Computed values

r2SCAN+rVV10 gives Sn8Te4Se3S [R-3m] a calculated band gap with SOC of 0.10 eV. DFT-r2SCAN gives PtAlGe [#216] an atomic volume of 17.3 Å^3/atom.